Q: What does r²SCAN+SOC give for orthorhombic YIrGe2 (Immm) (remark: The undoped crystal's own electrons and holes change the coefficient by 10 μV/K or more up to 10²¹ per cm³ at 300 K, up to 10²¹ at 600 K and up to 10²¹ at 900 K, and the second set's often at heavier doping and lower temperature too. Those values, of which some even have their sign reversed, hang on the overlap, and on giving electrons and holes the same relaxation time. HSE06 gives these bands no gap)?
A: The undoped thermopower S at 300 K with relaxation time inversely proportional to the DOS is -10 μV K⁻¹, the undoped thermopower S at 600 K with relaxation time inversely proportional to the DOS is -16 μV K⁻¹ and the undoped thermopower S at 900 K with relaxation time inversely proportional to the DOS is -16 μV K⁻¹.

Q: What does r²SCAN give for orthorhombic Mg2AlTaN4 (Pmn2_1)?
A: The splitting of the top two valence bands is 0.00 eV.

Task: estimate the HSE06+SOC result for electrons in orthorhombic BaZn2As2.
Answer: S at carrier concentration 1e+18 cm⁻³ and T = 600 K -484 μV K⁻¹, S at carrier concentration 1e+19 cm⁻³ and T = 600 K -290 μV K⁻¹ and S at carrier concentration 1e+20 cm⁻³ and T = 600 K -120 μV K⁻¹

Task: estimate the r²SCAN result for cubic Zn28In (I-43m).
Answer: Zn-3d N(EF) per eV per Zn atom 0.007, In-5s N(EF) per eV per In atom 0.12 and In-5p N(EF) per eV per In atom 0.19

Task: estimate the MACE-MPA-0 (machine-learned potential) result for Cd4SSeTe2 (I-42m).
Answer: elastic stiffness coefficient c44 19.72 GPa, ν_VRH 0.344, polycrystalline longitudinal sound velocity 3.291 km/s, transverse acoustic velocity vT in polycrystalline form 1.605 km/s and Debye temperature ΘD from the average sound velocity 168.9 K

Q: What does r²SCAN give for tetragonal Sr4PdPt (I4_1/amd)?
A: The elastic stiffness constant C11 is 79.2 GPa, the elastic stiffness constant C12 is 10.3 GPa, the elastic stiffness constant C13 is 10.2 GPa, the elastic stiffness constant C33 is 79.6 GPa, the elastic stiffness constant C44 is 5.6 GPa and the elastic stiffness constant C66 is 5.5 GPa.

Task: estimate the r²SCAN+rVV10, quasi-harmonic to first order result for trigonal CuScTe2 (P3m1).
Answer: r²SCAN orientation-averaged coefficient of linear thermal expansion at 300 K 12.5 ppm/K, r2SCAN average linear TEC in the range 300–1000 K 12.9 ppm/K, r2SCAN Grüneisen parameter γ at 300 K 1.48 and r2SCAN thermal pressure coefficient at 300 K 2.30 MPa/K

Q: What does an optimally tuned hybrid with spin-orbit coupling give for SrCaSe2 (R-3m)?
A: The computed band gap is 3.7 eV.

Q: What does r²SCAN give for rhombohedral ordered Hf1.5Zr0.5Mo3Cr (R3m)?
A: The mean atomic volume is 17 Å^3/atom.

Q: What does HSE06+SOC give for the interface of Ge with Si, strained to Si0.875Sn0.125 (110)?
A: The band offset CBM(second layer) − CBM(first layer) is -0.413 eV, the band offset VBM(first layer) − VBM(second layer) is 0.747 eV, the computed band gap Eg of the first layer is 0.602 eV and the computed band gap Eg of the second layer is 0.936 eV.
When the interface of Ge with Si is measured, the valence band offset is 0.78 eV (Ge's edge is the higher, unstrained, derived from SiGe alloys assuming core levels as reference, spatially resolved EELS). When the interface of Si with Ge is measured, the conduction band offset is 0.24 eV (in size, 298 K, n-Ge on p-Si heterojunction, capacitance-voltage).

Task: estimate the HSE result for the point defect Vac_Al in monoclinic aluminum niobate (C2/m) (remark: further charges may be stable).
Answer: (0/1+) charge transition level above the VBM 1.24 eV, (0/1+) charge transition level below the CBM 3.43 eV, (1−/0) charge transition level above the VBM 1.62 eV, (1−/0) charge transition level below the CBM 3.05 eV, (2−/1−) charge transition level above the VBM 1.93 eV and (2−/1−) charge transition level below the CBM 2.74 eV

Q: What does r²SCAN shifted to the HSE06 gap give for tetragonal Y2Be2SiO7 (P-42_1m)?
A: The refractive index at 589 nm (E ⊥ c) is 1.82 and the nc(589 nm) is 1.79.